DFT results

At the r²SCAN level, TiMnRu2 (P4/mmm) shows a cell volume V (4 atoms) of 56.08 Å³.
At the r²SCAN level, LiAgHgSnS3Te (P1) shows a cell volume V (8 atoms) of 207.4 Å³ and a volume per atom of 25.93 Å³.
At the r²SCAN+D4 level, CuNbCl6 (R3) shows a cell volume V (hexagonal axes) of 590.4 Å³ and a number of formula units Z of 3.
According to GGA-PBEsol, CdGaAsSe (R3m) has a cell volume V (hexagonal axes) of 301.9 Å³ and a number of formula units Z of 3.
At the GGA-PBEsol level, Co2PtNiSi2 (P-4m2) shows a cell volume V of 76.31 Å³ and a number of atoms in the cell of 6.
According to r²SCAN+rVV10, Ag2In2TeSe3 (C2) has a cell volume V of 463.5 Å³, a number of formula units Z of 2 and a volume per atom of 28.97 Å³.
According to GGA-PBEsol, InGaAl3P5 (Imm2) has a cell volume V of 425.9 Å³, a number of atoms in the cell of 20 and a volume per atom of 21.30 Å³.
According to optB88-vdW, HgSbP (Cm) has a cell volume V of 182.4 Å³ and a number of atoms in the cell of 6.
At the PW91 level, w-boron arsenide shows a cell volume V of 55.70 Å³ and a number of formula units Z of 2.
At the HSE06+D3 level, C2BrNO (P-1) shows a cell volume V of 205.7 Å³ and a number of formula units Z of 2.
At the r²SCAN+rVV10 level, Cs8I4Cl3F (R-3m) shows a cell volume V (hexagonal axes, Z = 3) of 2202 Å³.
According to r²SCAN, Li2TlBi3F16 (P-4) has a cell volume V (22 atoms) of 303.4 Å³ and a volume per atom of 13.79 Å³.
According to r²SCAN, Na4CmO4 (C2/m) has a cell volume V of 270.0 Å³ and a number of atoms in the cell of 18.
At the rVV10 level, H5NI2 (Imm2) shows a cell volume V of 308.7 Å³ and a number of atoms in the cell of 16.
According to HISS, In3AlP3Sb (R3m) has a cell volume V (hexagonal axes) of 624.0 Å³ and a number of formula units Z of 3.
At the GGA-PBEsol level, CuNiBi2In8 (I4/mmm) shows a cell volume V (Z = 2) of 606.1 Å³.
According to r²SCAN+U+rVV10, Hg3MnS2F6 (P-3m1) has a cell volume V (12 atoms) of 212.0 Å³.
According to r²SCAN+U, Cs(UO2)2(C2O4)2(OH)·H2O (P21/m) has a cell volume V (48 atoms) of 722.9 Å³ and a volume per atom of 15.06 Å³.
At the r²SCAN level, Hf3Zn5 (Pmmm) shows a cell volume V (Z = 1) of 134.5 Å³.
At the GGA-PBE level, TmCo2Ga3 (Cmcm) shows a cell volume V (24 atoms) of 374.9 Å³.
According to MACE-MPA-0 (machine-learned potential), Bi2Te3 (bismuth telluride) (R-3c) has a cell volume V (hexagonal axes) of 1154 Å³, a number of formula units Z of 6 and a volume per atom of 38.45 Å³.
At the vdW-DF3-opt1 level, Y4AlS3 (I4/mmm) shows a cell volume V (Z = 2) of 352.3 Å³ and a volume per atom of 22.02 Å³.
According to MACE-MPA-0+D3(BJ) (machine-learned potential), rock-salt silver chloride has a cell volume V of 168.7 Å³, a number of formula units Z of 4 and a volume per atom of 21.09 Å³.
At the GGA-PBEsol level, Ir3RuCu2 (P4mm) shows a cell volume V (Z = 1) of 78.66 Å³ and a volume per atom of 13.11 Å³.